According to r2SCAN, Cu₃AsSe₃S [Cm] has a rms displacement along one axis at 0 K (Cu) of 0.052 Å, a rms displacement along one axis at 0 K (As) of 0.042 Å, a rms displacement along one axis at 0 K (Se) of 0.044 Å and a rms displacement along one axis at 0 K (S) of 0.052 Å.
According to r2SCAN+U, LaCo₃Cr₄O₁₂ [Im3̄] has a rms displacement along one axis at 0 K (La) of 0.030 Å, a rms displacement along one axis at 0 K (Co) of 0.036 Å, a rms displacement along one axis at 0 K (Cr) of 0.034 Å and a rms displacement along one axis at 0 K (O) of 0.052 Å.
According to r2SCAN+U, MnGa4O8 [C2/m] has a rms displacement along one axis at 0 K (Mn) of 0.034 Å, a rms displacement along one axis at 0 K (Ga) of 0.036 Å and a rms displacement along one axis at 0 K (O) of 0.053 Å.
According to r2SCAN, Sm3SbO3 [C2/m] has a rms displacement along one axis at 0 K (Sm) of 0.033 Å, a rms displacement along one axis at 0 K (Sb) of 0.038 Å and a rms displacement along one axis at 0 K (O) of 0.058 Å.
According to r2SCAN, K₂PbCu(NO₂)₆ [Fmmm] has a rms displacement along one axis at 0 K (K) of 0.082 Å, a rms displacement along one axis at 0 K (Pb) of 0.037 Å, a rms displacement along one axis at 0 K (Cu) of 0.047 Å, a rms displacement along one axis at 0 K (N) of 0.067 Å and a rms displacement along one axis at 0 K (O) of 0.080 Å.
According to r2SCAN+rVV10, Ba2AgBi [Fm-3m] has a rms displacement along one axis at 0 K (Ba) of 0.045 Å, a rms displacement along one axis at 0 K (Ag) of 0.059 Å and a rms displacement along one axis at 0 K (Bi) of 0.039 Å.
According to r2SCAN, hexagonal LiZnSb has a rms displacement along one axis at 0 K (Li) of 0.114 Å, a rms displacement along one axis at 0 K (Zn) of 0.049 Å and a rms displacement along one axis at 0 K (Sb) of 0.039 Å.
At the r2SCAN level, lanarkite (Pb₂O(SO₄)) shows a rms displacement along one axis at 0 K (Pb) of 0.038 Å, a rms displacement along one axis at 0 K (S) of 0.048 Å and a rms displacement along one axis at 0 K (O) of 0.072 Å.
At the r2SCAN level, Mg₃TeO₆ [R3̄] shows a rms displacement along one axis at 0 K (Mg) of 0.050 Å, a rms displacement along one axis at 0 K (Te) of 0.027 Å and a rms displacement along one axis at 0 K (O) of 0.053 Å.
According to r2SCAN, CuBSeS [I2₁2₁2₁] has a rms displacement along one axis at 0 K (Cu) of 0.048 Å, a rms displacement along one axis at 0 K (B) of 0.058 Å, a rms displacement along one axis at 0 K (Se) of 0.037 Å and a rms displacement along one axis at 0 K (S) of 0.045 Å.
At the r2SCAN level, MgZnSi2P4 [I-4] shows a rms displacement along one axis at 0 K (Mg) of 0.058 Å, a rms displacement along one axis at 0 K (Zn) of 0.047 Å, a rms displacement along one axis at 0 K (Si) of 0.048 Å and a rms displacement along one axis at 0 K (P) of 0.048 Å.
According to r2SCAN+U, ZnV₂O₄ [I4₁/a] has a rms displacement along one axis at 0 K (Zn) of 0.040 Å, a rms displacement along one axis at 0 K (V) of 0.038 Å and a rms displacement along one axis at 0 K (O) of 0.051 Å.
At the r2SCAN level, ZrMn₂ [P6₃/mmc] shows a rms displacement along one axis at 0 K (Zr) of 0.036 Å and a rms displacement along one axis at 0 K (Mn) of 0.042 Å.